PtMg2Ca in No. 63; r2SCAN+rVV10; volume of the unit cell (16 atoms) 358.6 Å³
Ga2NP in No. 160; r²SCAN; volume of the unit cell (hexagonal axes, Z = 3) 187.9 Å³
BiAg2O3 in No. 7; PBEsol; volume of the conventional unit cell 360.0 Å³; number of formula units Z 4
Y4C3 in I-43d; PET-OMat-S (machine-learned potential); volume of the unit cell (Z = 4) 493.3 Å³
In6Au2AgNi3Pd3 in No. 146; HSE06; unit cell volume (hexagonal axes, Z = 3) 814.1 Å³
ordered InP0.75As0.25 in No. 166; HSE12s; volume of the conventional unit cell (hexagonal axes, 24 atoms) 505.9 Å³
ordered Cd0.2Zn0.8O in No. 160; PET-OMAD-S (machine-learned potential); unit-cell volume (hexagonal axes) 376.8 Å³; number of atoms in the cell 30
LaDyAl2O6 in R32; SevenNet-0 (machine-learned potential); cell volume (hexagonal axes, 30 atoms) 323.2 Å³
magnesium scandium selenide spinel; r2SCAN+rVV10; cell volume V (Z = 8) 1381 Å³; volume per atom 24.66 Å³
ordered FePt2Se0.5S1.5 in No. 8; PET-OMat-S (machine-learned potential); unit cell volume (20 atoms) 305.6 Å³
hexagonal barium bromide; TM; volume of the unit cell (Z = 3) 298.9 Å³
InGe3 in No. 139; r²SCAN; volume of the unit cell 165.3 Å³; number of formula units Z 2
Ga2PtCoTe6 in No. 11; r²SCAN; cell volume 567.4 Å³; number of atoms in the cell 20
ZrNbSrBaO6 in No. 47; SevenNet-0 (machine-learned potential); volume of the conventional unit cell (Z = 1) 145.4 Å³
OsAgNaCl6 in No. 163; r²SCAN; conventional cell volume 425.9 Å³; number of formula units Z 2
calcium chloride in No. 225; revPBE+D3; cell volume V (Z = 4) 308.2 Å³
Zn2V3 in No. 139; N12; cell volume 132.0 Å³; number of formula units Z 2; volume per atom 13.20 Å³
In3Al2BAs6 in Cm; PET-OMAD-S (machine-learned potential); unit-cell volume 568.2 Å³; number of formula units Z 2
SnZnNa2S4 in No. 121; PBEsol; conventional cell volume 391.8 Å³; number of formula units Z 2
NbRuCN in P3m1; rSCAN; unit-cell volume 43.20 Å³; number of formula units Z 1
Al8Ni4Ca in No. 139; PBE; volume of the conventional unit cell (Z = 2) 377.3 Å³
VRuCu2 in P4/mmm; PET-OMat-S (machine-learned potential); unit cell volume (Z = 1) 50.62 Å³
molybdenum monocarbide in No. 63; r2SCAN+SOC; unit cell volume (Z = 4) 90.04 Å³
CeNF in No. 166; r²SCAN; unit cell volume (hexagonal axes) 259.5 Å³; number of formula units Z 6
GaCr6MgLiC3 in No. 149; r²SCAN; cell volume (12 atoms) 152.9 Å³
PbCd15Ge8Si8P32 in No. 1; r2SCANh; unit cell volume 1403 Å³; number of formula units Z 1
MoZrCN in No. 160; PET-MAD-S 1.6 (machine-learned potential); unit cell volume (hexagonal axes, 12 atoms) 135.9 Å³
TaHf2S3Te3 in No. 8; vdW-DF; unit-cell volume (Z = 2) 496.6 Å³
rock-salt SrTe in Fm-3m; vdW-DF-C09; unit-cell volume 286.9 Å³; number of formula units Z 4
MoO3 in P31c; r2SCAN+rVV10; volume of the unit cell 894.3 Å³; number of atoms in the cell 56
Ga3Ir3TiHf2Ca3 in No. 44; PBEsol; unit cell volume (24 atoms) 407.4 Å³
Sn2BiSb in R-3m; r2SCAN+rVV10; volume of the conventional unit cell (hexagonal axes) 355.6 Å³; number of formula units Z 3; volume per atom 29.63 Å³